crystal  space group  theory  50 K vibrational entropy [J/(mol K)]  100 K vibrational entropy [J/(mol K)]  200 K vibrational entropy [J/(mol K)]  298 K vibrational entropy [J/(mol K)]  600 K vibrational entropy [J/(mol K)]  1000 K vibrational entropy [J/(mol K)]
RbLiSe  P4/nmm  r²SCAN+rVV10  17.1  44.4  84.6  111.6  162.0  199.8